Computed values

| formula | symmetry | theory | real dielectric function ε<sub>1</sub>(633 nm) | optical dielectric constant (imaginary part, 633 nm) |
|---|---|---|---|---|
| La5YS6 | C2/m | r²SCAN | -3.4 | 2.1 |
| LaY2Rh3 | P-3m1 | r²SCAN | -2.1 | 12 |
| LaPd2Zn | Pnma | r²SCAN | 0.10 | 17 |
| Tl3Pb2BiSe6 | C2/m | r2SCAN+rVV10 | 11 | 8.0 |